DFT results

CoH8Mg2Na (P-3m1, No. 164) | r2SCAN meta-GGA | Co 3d electron count per atom (filled states): 8.1 | VBM-referenced center of mass of the occupied Co 3d partial DOS: -2.01 eV | H 1s electron count per atom (filled states): 1.4 | VBM-referenced center of mass of the occupied H 1s partial DOS: -3.28 eV
Ti4Rh2In5 (P2/m) | r2SCAN meta-GGA | second-order elastic constant C44: 63.0 GPa | second-order elastic constant C55: 45.3 GPa | second-order elastic constant C66: 64.7 GPa | second-order elastic constant C15: -17.6 GPa | second-order elastic constant C35: 1.0 GPa